DFT results

Compound  Space group  Method  Result
In2O  Pn-3m  DFT (PBE)  cell volume 138.3 Å³; number of formula units Z 2
Sc6CuTeSe  P-62c  PET-OMat-S (machine-learned potential)  unit-cell volume 380.2 Å³; number of formula units Z 2
AlGa3O6  Cmc21  MACE-MPA-0 (machine-learned potential)  unit-cell volume 432.6 Å³; number of atoms in the cell 40
arsenolite (As4O6)  Fd-3m  r2SCAN meta-GGA  cell volume (80 atoms) 1412 Å³; volume per atom 17.65 Å³
Pt3Pd3La4Ca2  I4/mmm  r2SCAN meta-GGA  conventional cell volume (Z = 2) 564.9 Å³
CrMnRb2O4  I-4  DFT (PBE)  volume of the unit cell (Z = 2) 279.8 Å³
Zn3SrHg4O8  R-3m  r2SCAN+D3(BJ)  unit cell volume (hexagonal axes) 704.7 Å³; number of formula units Z 3
W2Ta2S5Se3  Cm  PBE+D3(BJ)  cell volume V 456.7 Å³; number of formula units Z 2